Q: What does DFT-PBEsol give for MnIr2Ga (Fm-3m)?
A: The mean density of states in a window of roughly ±0.2 eV centred on EF is 0.647 states/eV per atom, the mean Fermi speed is 2.629 10⁵ m/s, the spin polarisation near the Fermi level is 94.43 %, the shear modulus (VRH average) is 96.10 GPa, the polycrystalline Young's modulus (Hill) is 256.3 GPa and the elastic modulus C11 is 325.1 GPa.

Q: What does DFT (r2SCAN) give for NASICON-type CsHf2(PO4)3 (at 300 K)?
A: The median MFP of heat-carrying phonons is 16 nm, the median group velocity of heat-carrying phonons is 2.6 km s⁻¹ and the median relaxation time of heat-carrying phonons is 6.2 ps.